Calculations on In substituting for Mg in Mg2GdAg in I4/mmm (1 in 16) with PBEsol yield a lattice constant a of 4.935 Å, a lattice constant c of 7.025 Å, a mean distance from the doped site to its 8 nearest neighbours of 3.041 Å and a change in volume per atom of 0.267 %.
With HSE06, we obtain for Sb2Te2Se in R-3m a calculated layer band gap of 1.02 eV.
With r²SCAN, we obtain for Ti4V2Mo in R-3m an electrons per atom (filled shells, Ti 3d) of 2.9, a band centre from the Fermi level (filled shells, Ti 3d) of -1.44 eV, an electrons per atom (filled shells, V 3d) of 3.9, a band centre from the Fermi level (filled shells, V 3d) of -1.40 eV, an electrons per atom (filled shells, Mo 4d) of 5.6 and a band centre from the Fermi level (filled shells, Mo 4d) of -1.67 eV.
With r2SCAN+rVV10, we obtain for Ru(0001) in contact with HfC(001) a work of separation of 3.48 J/m², a work of adhesion (at most twice the metal's surface energy) of 3.48 J/m², a contact angle of 86 degrees and a spacing of 2.10 Å.
Calculations on BiNb3(PO4)6 in R3 with r²SCAN (remark: signs depend on the cell's orientation) yield an ions' part of the Pockels coefficient (r33) of 0.98 pm/V, an ions' part of the Pockels coefficient (r11) of -0.31 pm/V, an ions' part of the Pockels coefficient (r13) of -0.20 pm/V, an ions' part of the Pockels coefficient (r22) of -0.02 pm/V, an ions' part of the Pockels coefficient (r41) of -0.30 pm/V and an ions' part of the Pockels coefficient (r51) of 0.45 pm/V.
With HSE06 with spin–orbit coupling, we obtain for the junction between Al0.1875Ga0.8125N and Al0.5625Ga0.4375N, pseudomorphic on AlN(0001) an electron barrier from the first layer into the second of 0.467 eV, a calculated first layer's gap of 3.69 eV and a calculated second layer's gap of 4.54 eV.
Calculations on V6MoRu in Amm2 with r²SCAN yield a unscreened plasma energy of free electrons of 5.58 eV, a least unscreened plasma energy over polarisations of 5.13 eV, a lowest plasmon of 10.78 eV, a plasmonic quality −ε1/ε2 at 633 nm of 0.10, a sunlight absorbed by an opaque piece of 34 % and a daylight through a 10 nm film of 14 %.
Calculations on ErCoAlGa in Cmc21 with PBEsol yield a density of 8.068 g/cm³, a mean distance to the nearest neighbour of 2.516 Å, a lattice constant a of 3.964 Å, a lattice constant b of 9.573 Å, a lattice constant c of 7.005 Å and a mean distance from the Er site to its 13 nearest neighbours of 3.034 Å.
With PET-OMat-S (machine-learned potential), we obtain for SnPtS2Te2 in Imm2 (remark: without LO-TO splitting) a top optical phonon of 277 cm⁻¹.
Calculations on GdSiTe3 in R-3 with r2SCAN+rVV10 yield a field gradient Vzz (Gd) of -3.09 ×10²¹ V/m², a field gradient's asymmetry (Gd) of 0.01, a quadrupole coupling size (Gd) of 94.9 MHz, a highest NQR line (Gd) of 47.5 MHz, a field gradient Vzz (Si) of -2.88 ×10²¹ V/m² and a field gradient's asymmetry (Si) of 0.00.
With r2SCAN+rVV10, we obtain for C7H7ClN2S in P-1 a field gradient Vzz (S) of 21.4 ×10²¹ V/m², a field gradient's asymmetry (S) of 0.42, a quadrupole coupling size (S) of 36.0 MHz, a highest NQR line (S) of 18.5 MHz, a field gradient Vzz (Cl) of 34.6 ×10²¹ V/m² and a field gradient's asymmetry (Cl) of 0.10.
With PET-OMat-S (machine-learned potential), we obtain for ScTiPt2 in P4/mmm a lowest optical phonon at the zone centre (negative if imaginary) of 66.23 cm⁻¹.
With r2SCAN shifted to the HSE06 gap, we obtain for Li6SeO6 in R-3 an onset of direct absorption at 1 per μm of 4.90 eV, a calculated onset above band gap of 0.51 eV, an onset of direct absorption at 10 per μm of 5.26 eV, a direct absorption at 589 nm of 0.00 per μm and an efficiency of an ideal solar cell 0.5 μm thick by direct absorption of 0.0 %.
With HSE06, we obtain for Ge5Si2C in Cmm2 (P = 4 GPa) (remark: without LO-TO splitting) a top optical phonon of 639 cm⁻¹.
With r²SCAN, we obtain for AlRhO2 in P63/mmc a mean Bader charge (Al) of 2.59 e, a mean Bader charge (Rh) of 0.49 e and a mean Bader charge (O) of -1.54 e.
With r²SCAN, we obtain for Zn2SiF8 in C2/m an electron Frohlich coupling of 4.07, an electron polaron binding of 215 meV, an electron polaron mass of 1.4 m_e, a hole Frohlich coupling of 13.7 and a mean longitudinal polar phonon of 50 meV.
Calculations on SrBaSeTe in R3m with r²SCAN yield a density of 4.821 g/cm³, a mean distance to the nearest neighbour of 3.277 Å, a lattice constant a of 4.711 Å, a lattice constant c of 23.20 Å and a mean distance from the Ba site to its 6 nearest neighbours of 3.396 Å.
With r²SCAN, we obtain for NpAsS in P21/m a band centre from the Fermi level (filled shells, As 4p) of -3.28 eV, an electrons per atom (filled shells, S 3p) of 4.5 and a band centre from the Fermi level (filled shells, S 3p) of -3.71 eV.
Calculations on Sc4MgCu3 in Pmmm with r²SCAN yield a mean Bader charge (Sc) of 1.37 e, a mean Bader charge (Mg) of 1.03 e and a mean Bader charge (Cu) of -1.93 e.
With r²SCAN, we obtain for Ag2BiMnS4 in Pmn21 an elastic constant (C11) of 77.2 GPa, an elastic constant (C12) of 47.9 GPa, an elastic constant (C13) of 47.9 GPa, an elastic constant (C22) of 50.4 GPa, an elastic constant (C23) of 30.3 GPa and an elastic constant (C33) of 64.7 GPa.
Calculations on C7H8N4S in P21 (at 1 GPa) with r2SCAN+D3(BJ) yield a hole mass (harmonic mean over directions) of 2.791 m_e.
With HSE06, we obtain for Zr2ZnAl in Pmmm a volume of 19 Å³ per atom.
Calculations on RbFeTiS3 in Cmcm with r2SCAN shifted to the HSE06 gap yield a calculated onset above band gap of 0.20 eV, an onset of direct absorption at 10 per μm of 1.33 eV, a direct absorption at 589 nm of 50 per μm and an efficiency of an ideal solar cell 0.5 μm thick by direct absorption of 26.7 %.
Calculations on clinobarylite (BaBe2Si2O7) with r²SCAN (remark: signs depend on the cell's orientation) yield an electrons' part of the Pockels coefficient (r23) of 0.26 pm/V, an electrons' part of the Pockels coefficient (r42) of 0.27 pm/V, an electrons' part of the Pockels coefficient (r13) of 0.16 pm/V, an electrons' part of the Pockels coefficient (r33) of -0.40 pm/V and an electrons' part of the Pockels coefficient (r51) of 0.16 pm/V.